formula & symmetry & system & method & remark & result \\
\hline
Hf2WV2Se10 & P-3m1 & - & HISS & - & net spin moment 0.19 μB/atom \\
YAu3Al3 & P21/m & - & r2SCAN meta-GGA & - & formation energy -0.65 eV atom⁻¹ \\
La$_{3}$Pt$_{5}$Si & Imma & - & r2SCAN meta-GGA & - & DOS(E$_{F}$) 0.48 per eV per atom \\
CsHS2O6F2 & C2/c & - & r2SCAN meta-GGA & - & effective hole mass along a direction tilted 2° from the c axis 9.3 m0; hole effective mass m$_{h}$* at 2° from the (100) normal 17 m0 \\
Ca3Ga2P4 & Pnnm & - & r2SCAN meta-GGA & - & C$_{11}$ 63.6 GPa; C$_{12}$ 37.9 GPa; C$_{13}$ 33.3 GPa; C$_{22}$ 125 GPa; C$_{23}$ 40.1 GPa; C$_{33}$ 136 GPa \\
Cu$_{3}$Al & Pmmn & dilute Ti dopant & r2SCAN meta-GGA & it replaces Al & solution enthalpy at the solid solubility limit 0.53 eV; ΔV 2.3 Å³ per solute atom \\
C$_{14}$H$_{10}$Cl$_{3}$NO$_{4}$ & C2 & - & r²SCAN+rVV10 & - & hull distance 233 meV per atom; energy of cohesion 5.06 eV atom⁻¹; D$_{calc}$ 1.68 g/cm3 \\
C$_{6}$H$_{3}$F$_{3}$ & C2/c & P = 1.5 GPa & r²SCAN+D3(BJ) & - & average electron effective mass 2.70 m0 \\